First-principles data

r²SCAN+rVV10 run on Cs2Bi2NpS6 in C2/m finished: formation energy relative to the convex hull = 0.0 meV per atom, E_coh per atom = 3.92 eV atom⁻¹, mass per unit volume = 5.26 g/cm^3, formation energy per atom including spin-orbit coupling = -1.140 eV atom⁻¹
EAM (force field) run on AgMo4 in No. 87 finished: bulk modulus B = 191 GPa
r²SCAN+rVV10 run on amorphous 74.3HfO2–9.3Nb2O5–16.4SiO2 (mol%) (remark: a learned potential made the glass; this method failed its lab check; its conductivities tend to be low) finished: κAF at room temperature = 0.737 W/mK, thermal diffusivity at room temperature = 0.313 mm²/s
DFT (LDA) run on VMo2TaSe8 in P3m1, +1.5% uniaxial strain along [11-20] finished: magnetization M = 0.07 μB per atom